Computed values

| Crystal | Symmetry | Functional | Result |
|---|---|---|---|
| MnFeCo3Ni3 | R-3m | DFT-PBEsol | unit cell volume (hexagonal axes) 254.4 Å³; number of atoms in the cell 24; volume per atom 10.60 Å³ |
| Ag | Fm3̄m | r²SCAN+D3 | unit cell volume 67.48 Å³; number of atoms in the cell 4 |
| NiCuBi₂ | P3̄m1 | DFT (LDA) | unit cell volume (4 atoms) 77.69 Å³ |
| CaPb₂S₃ | I4/mmm | SevenNet-l3i5 (machine-learned potential) | unit cell volume (Z = 2) 312.2 Å³ |
| U₂Zr₃SnSb₃ | P6₃/mcm | DFT-r2SCAN | unit cell volume (18 atoms) 420.7 Å³ |
| TaAs | I4₁md | DFT-PBE | unit cell volume (8 atoms) 141.1 Å³; volume per atom 17.64 Å³ |
| MgHg2Cd2Te5 | R3m | DFT-r2SCAN | unit cell volume (hexagonal axes, 60 atoms) 2105 Å³ |
| Cs₃Co₂NiF₉ | Cm | PBE+U | unit cell volume (Z = 2) 517.8 Å³ |
| NbSiC₂ | P4̄m2 | PET-OMat-S (machine-learned potential) | unit cell volume 49.96 Å³; number of formula units Z 1 |
| ordered HgS₀.₆Te₀.₄ | I4̄m2 | Stillinger-Weber (force field) | unit cell volume (20 atoms) 564.4 Å³ |
| MgLa₂Li₃Al₄ | P4̄m2 | DFT-HSE06 | unit cell volume 223.3 Å³; number of formula units Z 1; volume per atom 22.33 Å³ |
| Mn₃Co | P6̄m2 | DFT-PBEsol | unit cell volume 40.63 Å³; number of atoms in the cell 4 |
| HfCr₃Al₂C₂ | P3m1 | DFT-HSE06 | unit cell volume (Z = 1) 95.97 Å³ |
| Ti2Ta2N3 | I4/mmm | DFT-PBEsol | unit cell volume (Z = 2) 154.7 Å³ |
| MgCdGe2O4 | Pm | DFT-PBE | unit cell volume (8 atoms) 118.6 Å³ |
| FeSi | P6/mmm | DFT-PBEsol | unit cell volume (Z = 3) 75.71 Å³ |
| NaAgO | Cmme | MACE-MPA-0 (machine-learned potential) | unit cell volume 195.6 Å³; number of formula units Z 4 |
| MgWSe4 | P2/c | DFT-PBEsol | unit cell volume (12 atoms) 277.2 Å³ |
| CmCoH₆ | R3̄m | DFT-r2SCAN | unit cell volume (hexagonal axes) 185.5 Å³; number of atoms in the cell 24; volume per atom 7.730 Å³ |
| NbMoS₃Se | P3m1 | GFN1-xTB (tight binding) | unit cell volume 104.4 Å³; number of atoms in the cell 6 |
| NdHO | P6̄2m | DFT-r2SCAN | unit cell volume (9 atoms) 109.4 Å³ |
| BaMnCoP₂ | I4̄m2 | DFT-HSE06 | unit cell volume 175.8 Å³; number of atoms in the cell 10 |
| Pb₃HfZr₂S₉ | P3m1 | MACE-MPA-0 (machine-learned potential) | unit cell volume (15 atoms) 392.0 Å³; volume per atom 26.14 Å³ |
| InGa₅P₃As₃ | Pm | PET-OMat-S (machine-learned potential) | unit cell volume (12 atoms) 278.6 Å³ |